Simulation summary

We ran CHGNet 0.3.0 (machine-learned potential) on Ga2Al2Sb3As [R3m] and found that its unit cell volume (hexagonal axes, 24 atoms) is 669.7 Å³ and its volume per atom is 27.90 Å³.
We ran r2SCAN on Ga₂GeO₄ [Ama2, no. 40] and found that its conventional cell volume is 411.6 Å³, its number of formula units Z is 4 and its volume per atom is 14.70 Å³.
When TaMo [C2/m] is calculated with vdW-DF, the unit-cell volume (12 atoms) is 208.2 Å³.
We ran PBEsol on Sc₂YLa₃O₆ [C2/m, no. 12] and found that its volume of the conventional unit cell (24 atoms) is 466.6 Å³.
We ran PET-OMat-S (machine-learned potential) on ordered Sc₃Al₀.₅Ga₀.₅Si₂ [C2/m, no. 12] and found that its volume of the unit cell is 453.4 Å³ and its number of atoms in the cell is 24.
When Ni₅Mn₂Fe₃ [P3m1, no. 156] is calculated with MACE-MPA-0 (machine-learned potential), the unit cell volume is 111.4 Å³ and the number of atoms in the cell is 10.
When Ga₂CdGeN₄ [I4̄, no. 82] is calculated with PBEsol, the unit cell volume is 194.8 Å³ and the number of formula units Z is 2.
We ran PBE on Zn₂La [Imma, no. 74] and found that its unit cell volume (Z = 4) is 270.4 Å³.